Computed values

Within PET-OMat-S+D3(BJ) (machine-learned potential), Zr₂BrCl₃I₄ (P1, No. 1) is found to have a conventional cell volume of 346.3 Å³ and a number of atoms in the cell of 10.

Within DFT (PBE), Co₈CN (Fm-3m, No. 225) is found to have a conventional cell volume (40 atoms) of 414.1 Å³.

Ag2ReCl6 (Fm-3m) was studied in DFT (r2SCAN), where its conventional cell volume (Z = 4) equals 844.3 Å³.

RhFeF (P2/m, No. 10) was studied in DFT (r2SCAN), where its conventional cell volume (Z = 2) equals 73.92 Å³.